With r²SCAN, we obtain for EuYPb6 (P4/mmm) a Eu 5d electron count per atom (filled states) of 1.7, an occupied Eu 5d band center relative to the Fermi level of -3.47 eV, a Eu 4f electron count per atom (filled states) of 6.9, an occupied Eu 4f band center relative to the Fermi level of -0.64 eV, an Y 4d electron count per atom (filled states) of 2.0 and an occupied Y 4d band center relative to the Fermi level of -2.39 eV.